rhombohedral CrMo2Se2S4 [R3m, #160] | r²SCAN+rVV10 | heat capacity at 50 K and constant volume: 30.6 J/(mol K) | heat capacity at 100 K and constant volume: 90.0 J/(mol K) | heat capacity at 200 K and constant volume: 165.6 J/(mol K) | heat capacity at 298 K and constant volume: 194.4 J/(mol K) | heat capacity at 600 K and constant volume: 216.0 J/(mol K) | heat capacity at 1000 K and constant volume: 221.4 J/(mol K)
beta-MoSi2 | PBEsol | third-law entropy at 298.15 K: 60.21 J/(mol K); vs expt.: MoSi2 (I4/mmm): standard entropy = 15.539 cal/(mol K) (298 K)
hexagonal Y2Ru3Si [P63/mmc, #194] | r²SCAN | E above hull: 81 meV/atom | energy of cohesion: 5.82 eV/atom | density of states at the Fermi level: 0.62 per eV per atom | unenhanced Sommerfeld coefficient γ: 8.76 mJ/(mol K²) | density ρ: 8.09 g/cm3
tetragonal Ba2CoNaN [P4/mmm, #123] | PBEsol+DMFT | γel: 15.030 mJ/(mol K²)
rhombohedral ScAu6Zn8 [R-3, #148] | r²SCAN | E above hull: 55 meV/atom | energy of cohesion: 2.70 eV/atom | density of states at the Fermi level: 0.30 per eV per atom | unenhanced Sommerfeld coefficient γ: 10.5 mJ/(mol K²) | density ρ: 10.95 g/cm3 | formation energy per atom including spin-orbit coupling: -0.296 eV/atom
hexagonal LaCu3Zn2 [P6/mmm, #191] | r²SCAN | E above hull: 34 meV/atom | energy of cohesion: 3.31 eV/atom | density of states at the Fermi level: 0.52 per eV per atom | unenhanced Sommerfeld coefficient γ: 7.38 mJ/(mol K²) | density ρ: 7.73 g/cm3
orthorhombic ZrSn3O8 [Pmmm, #47] | r²SCAN, harmonic, at constant volume | constant-volume heat capacity at 298 K (r2SCAN, harmonic approximation): 224 J/(mol K)
tetragonal Nb9Co4Ge [I4/mcm, #140] | r²SCAN | E above hull: 39 meV/atom | energy of cohesion: 5.91 eV/atom | density of states at the Fermi level: 0.75 per eV per atom | unenhanced Sommerfeld coefficient γ: 24.8 mJ/(mol K²) | density ρ: 8.72 g/cm3